Simulation summary

## orthorhombic Hf3TaB4 (Pmm2)
r2SCAN results
total spin moment: 0.00 μB/formula unit

## In15IrO24 (R-3)
HSE06 results
net magnetic moment: 0.00 μB/formula unit

## tetragonal K3CrS4 (P-421c)
r2SCAN results
magnetic moment: 1.00 μB per formula unit

## triclinic Ta2Nb6W (P-1)
r2SCAN results
net magnetic moment: 0.00 μB per formula unit

## monoclinic Mn3Te4 (C2/m)
r2SCAN results
remark: the magnetic order is undecided
total spin moment: 13.00 μB/formula unit

## Ba2BeN2 (C2/m)
r2SCAN results
magnetic moment: 0.00 μB/formula unit

## triclinic Ba2Ru7O18 (P-1)
r2SCAN+U results
net moment per formula unit: 0.00 μB

## tetragonal Co3InSn2 (P4mm)
vdW-DF-C09 results
remark: another spin order may be lower
net magnetic moment per f.u.: 3.61 Bohr magnetons

## CsSc2Zr5N8 (P-6m2)
r2SCAN+rVV10 results
magnetic moment: 0.00 μB per formula unit

## cubic rubidium niobate
r2SCAN+rVV10 results
total magnetic moment: 0.00 μB per formula unit

## orthorhombic GaAlN2 (Pmc21)
r2SCAN results
magnetic moment: 0.00 μB per formula unit

## trigonal ZnHf(BO3)2 (P-31c)
PBE results
magnetic moment: 0.00 μB/formula unit

## NbSiBr7Cl (C2/m)
r2SCAN+D4 results
total spin moment: 0.00 μB/formula unit

## cubic ZrFeCo4 (F-43m)
HISS results
total magnetic moment: 8.49 μB/formula unit

## cubic YB3C3 (Pm-3n)
r2SCAN results
net magnetic moment: 0.00 μB per formula unit

## AgPa(BO3)2 (R-3)
r2SCANh results
net moment: 0.00 μB/formula unit

## rock salt chromium(II) selenide
r2SCAN results
magnetic moment: 0.00 μB/formula unit

## rhombohedral Fe8Ir (R-3)
r2SCAN results
net magnetic moment: 22.40 μB per formula unit

## cubic manganese selenide (Fm-3m)
PBE results
remark: not the ground state
magnetic moment: 4.55 μB per formula unit

## ZnFe2O4 (R3m)
PBE results
total spin moment: 0.00 μB per formula unit

## Ge6S7 (Cmcm)
r2SCAN+D4 results
magnetic moment: 0.00 μB per formula unit

## TiBiFe2O6 (R3)
PBEsol results
magnetic moment: 0.11 μB per formula unit

## Li4MgRhO6 (C2)
r2SCAN results
total spin moment: 0.00 μB per formula unit

## tetragonal FeIr2Pt (I-4m2)
r2SCAN results
total magnetic moment: 3.71 μB/formula unit